compound, symmetry, theory, remark, result
Ag3Au4Ge, "I4/mmm, No. 139", r2SCAN meta-GGA, -, CIE 1976 lightness 87; color coordinate a* -2; b* 5; chroma C* 6
CaCu2Sn2, "C2/m, No. 12", r2SCAN meta-GGA, without LO-TO splitting, highest Γ-point phonon frequency 218 cm⁻¹